HSE06+D3 gives C2HgN2 [I-42d] (at 4 GPa) a calculated band gap Eg of 5.8 eV. MACE-MPA-0 (machine-learned potential) predicts that AlCo4Ti3 [P4/mmm] has a single-crystal elastic constant C44 of 88.23 GPa, a Poisson's ratio (Hill) of 0.330, a speed of sound (longitudinal, polycrystalline) of 6.258 km/s, a speed of sound (shear waves, polycrystal) of 3.153 km/s and a ΘD (elastic) of 450.4 K. r2SCAN+U+rVV10 gives AgCoCl4 [P2/c] a nearest-neighbour Co–Cl distance of 2.41 Å and a nearest-neighbour Ag–Cl distance of 2.44 Å. r²SCAN predicts that SnNi9Si2 [P4/mmm] has a per-atom electron population of the occupied Si(3p) states of 3.0 and an occupied Si 3p band centre relative to EF of -5.09 eV. r2SCAN+rVV10 predicts that K3RbCs2Br6 [C2/m] has an electron density-of-states effective mass of 0.38 m_0, a 300 K effective density of conduction-band states NC of 6e+18 per cm³, an energy separation to the next conduction band of 0.74 eV, an effective hole mass of 3.7 m_0, a valence band DOS mass of 5.5 m_0 and a NV (300 K) of 3.2e+20 per cm³. r2SCAN+rVV10 with HSE06 band edges gives cubic ScB12(110) deposited on tetragonal InGaAs2(100) [zincblende (110)] (remark: this method failed a lab check: a barrier's change between two metals on one substrate) an Ec − EF at the interface of -0.144 eV and an EF − Ev at the interface of 0.703 eV. r2SCAN+U gives IrCu2Ba2O6 [C2/m] a barium electric field gradient (Vzz) of -3.19 ×10²¹ V/m², an EFG asymmetry parameter η at the Ba site of 0.33, a Ba quadrupolar coupling constant CQ (absolute value) of 18.2 MHz, a position of the highest-frequency peak in the barium NQR spectrum of 9.28 MHz, a copper electric field gradient (Vzz) of 13.2 ×10²¹ V/m² and an EFG asymmetry parameter η at the Cu site of 0.09. r²SCAN gives Au2Na4SbAs [Amm2] an energy above hull (E_hull) of 5 meV per atom, a cohesive energy per atom of 2.64 eV atom⁻¹, a mass per unit volume of 5.89 g cm⁻³ and a SOC-corrected formation energy of -0.563 eV atom⁻¹. HSE06 gives PtGeSb(001) [P21/c] (d_slab = 8.8 Å) an E_vac − EF of 4.7 eV. r2SCAN+rVV10 with HSE06 band edges predicts that C49 ZrSi2(021) deposited on rhombohedral Ba2PCl(0001) (remark: this method failed a lab check: a barrier's change between two metals on one substrate) has an Ec − EF at the interface of 1.30 eV and an EF − Ev at the interface of 0.51 eV. r2SCAN+D3(BJ) predicts that HfMo3S6Te2 [P3m1] has a minimum optical phonon frequency ω_min at the Γ point (imaginary modes negative) of 15.29 1/cm. r2SCAN+rVV10 with HSE06 band edges gives V_Cd in CdMgTe2 [P-4m2] (remark: further charges may be stable) a luminescence band width at 300 K for capture of an electron by the defect with charge -1 of 0.36 eV. r²SCAN gives Ba2Zn4GeSi3 [P-4m2] an interband imaginary permittivity ε″ at 0.5 eV of 52, an interband imaginary permittivity ε″ at 0.75 eV of 24, an interband imaginary permittivity ε″ at 1 eV of 13, an interband imaginary permittivity ε″ at 1.25 eV of 7.9, an interband imaginary permittivity ε″ at 1.5 eV of 8.1 and an interband imaginary permittivity ε″ at 2 eV of 18. PBEsol predicts that Na4HF3 [Pm-3m] has a formation enthalpy of -2.1 eV atom⁻¹. r²SCAN predicts that BaNiIrZn [R3m] has a CIELAB lightness of 74, a CIELAB red-green coordinate a* of 3, a CIELAB b* (+ yellow, − blue) of -1 and a C* of 3. r²SCAN gives V_Ru^0 in B2 RuTi (ruthenium-rich environment) an E_f of 2.9 eV. r²SCAN predicts that Ag3Pd6Ge [C2/m] has a mass per unit volume of 10.97 g cm⁻³, an energy relative to the most stable decomposition products of 30 meV per atom, a cohesive energy per atom of 3.89 eV atom⁻¹ and a DOS(EF) of 0.41 per eV per atom. r²SCAN predicts that Ga2MnTi8 [Immm] has an incompressibility of 107 GPa. r²SCAN gives PdFe3Ti4 [P4/mmm] a Pd quadrupolar coupling constant CQ (absolute value) of 7.25 MHz and a position of the highest-frequency peak in the palladium NQR spectrum of 2.18 MHz. Boltzmann equation in the hybrid HSE06 predicts that TiMn2O6 [P-31m] (remark: without scattering by spins) has a lattice thermal conductivity anisotropy ratio κ_max/κ_min at 300 K (BTE, HSE06) of 1.18, a HSE06 Boltzmann-transport lattice thermal conductivity κl along the poorest-conducting direction at 300 K of 9.10 W/(m K) and a directionally averaged HSE06 κL at 300 K of 10.18 W/(m K). r²SCAN gives Mn4WTa [F-43m] an unsigned on-site spin magnetic moment (Mn, w/ SOC) of 2.09 μB. r2SCAN+rVV10 predicts that ReSrN3 [Pbcm] has a mass per unit volume of 6.81 g cm⁻³, an energy relative to the most stable decomposition products of 54 meV per atom and a cohesive energy per atom of 5.55 eV atom⁻¹. r2SCAN+rVV10 predicts that C26H36Br2N4O6 [P-1] has a bromine electric field gradient (Vzz) of 75.6 ×10²¹ V/m², an EFG asymmetry parameter η at the Br site of 0.05, a Br quadrupolar coupling constant CQ (absolute value) of 564 MHz and a position of the highest-frequency peak in the bromine NQR spectrum of 282 MHz. r²SCAN predicts that the (121) surface of Hf3Cu4Si4 [Immm] (ending in Cu over Si) has an isotropic surface stress f (tensile positive) of 2.3 N/m.